MACE-MPA-0 (machine-learned potential) predicts that intermetallic RuAg (space group Cmmm) has a unit cell volume (Z = 2) of 63.65 Å³. DFT (PBE) predicts that C3 Mo1 Si2 (space group Imm2) has a unit cell volume of 136.5 Å³ and a number of atoms in the cell of 12.